DFT results

Calculations on As1 Ba1 Bi1 Pt2 (P2<sub>1</sub>/m) with r²SCAN yield a R(450 nm) of 39 %, a R(550 nm) of 41 %, a R(633 nm) of 48 % and a R(650 nm) of 49 %.